DFT results

rhombohedral UHBr₂ (R3m, No. 160) | r²SCAN+rVV10 shifted to the HSE06 gap | n_o(589 nm) 2.50 | c-axis refractive index at 589 nm 2.16
orthorhombic Y₂MnRe₃Al₄C₂ (Fmmm, No. 69) | MACE-MPA-0 (machine-learned potential) | mean atomic volume 15.4 Å3/atom
rhombohedral Sc₂InSe (R-3m, No. 166) | PET-OMat-S (machine-learned potential) | B_0 68 GPa
hexagonal silver monofluoride (P6₃/mmc, No. 194) | r²SCAN | per-atom electron population of the occupied Ag(4d) states 9.9 | occupied Ag 4d band center relative to the valence band maximum -1.35 eV | per-atom electron population of the occupied F(2p) states 5.7 | occupied F 2p band center relative to the valence band maximum -3.80 eV
trigonal CaMg₅Bi₄ (P-3m1, No. 164), positive charge carriers (holes) | HSE06 + spin-orbit coupling | thermopower at 900 K for a doping level of 1e+18 cm⁻³ -75 μV K⁻¹ | thermopower at 900 K for a doping level of 1e+19 cm⁻³ -66 μV K⁻¹
monoclinic BaFe₂Sb₄O₁₄ (C2/c, No. 15) | MACE-MPA-0 (machine-learned potential) | mean atomic volume 15.3 Å3/atom
monoclinic TaWSe₃Te (Pm, No. 6) | BEEF-vdW | theoretical band gap E_g 0.00 eV
tetragonal ScV₂O₄ (I4₁/amd, No. 141) | r²SCAN+U | formation energy per atom -2.90 eV/atom
CdGa4As4Se (R3m), (11-20) surface | r²SCAN | surface ionisation potential from a semi-local functional 5.19 eV | surface electron affinity (semilocal DFT) 4.44 eV
Zr₂InC MAX phase (P6₃/mmc, No. 194) | r²SCANh | formation energy per atom -0.87 eV/atom
tetragonal YbBi₂O₄I (P4/mmm, No. 123), S_O, 1 in 16 | HSEsol | electronic density of states near the Fermi level (within about 0.4 eV) 0.367 states/eV per atom
monoclinic CuPtTe₄ (P2/m, No. 10) | r²SCAN+rVV10 | density of states at the Fermi level 0.53 per eV per atom